Calculated properties

compound	space group	theory	remark	result
K₄NaLiB₂P₄	Cm	DFT (PBEsol)	-	unit-cell volume 604.1 Å³; number of atoms in the cell 24
CaSnSe₂	P4/mmm	r2SCAN+rVV10	-	unit-cell volume (4 atoms) 105.6 Å³
SrLaCo2N2	P-4m2	hybrid DFT (HSE06)	doubtful: a missing or small moment may come from starting with too little spin, or none	unit-cell volume 96.79 Å³; number of atoms in the cell 6
Sr₂Ca₆Mn₇TiO₂₄	P1	r2SCAN+U	-	unit-cell volume (Z = 1) 424.4 Å³; volume per atom 10.61 Å³
SiGe	P2₁/m	DFT (PBEsol)	-	unit-cell volume 171.9 Å³; number of formula units Z 4
Y₃NiGa₃Si₂	P6̄2m	r2SCAN+rVV10	-	unit-cell volume 166.7 Å³; number of formula units Z 1; volume per atom 18.52 Å³
Nb3SnO8	P2	PET-OMat-S (machine-learned potential)	-	unit-cell volume 159.7 Å³; number of atoms in the cell 12
GdFeGe₂	Cmcm	DFT (r2SCAN)	doubtful: it relaxed to a cell whose proportions differ from the given one's by over 8%	unit-cell volume 299.1 Å³; number of formula units Z 4
HfZrSi	P4/nmm	HISS	-	unit-cell volume (6 atoms) 115.0 Å³
HfW₅N₆	P6̄m2	DFT (PBE)	-	unit-cell volume (12 atoms) 125.1 Å³
TiTaNbN₃	C2	PET-MAD-S 1.6 (machine-learned potential)	-	unit-cell volume 123.5 Å³; number of formula units Z 2
K₂Cd₃Te₄	P4₂/mcm	r2SCAN+rVV10	-	unit-cell volume 618.5 Å³; number of formula units Z 2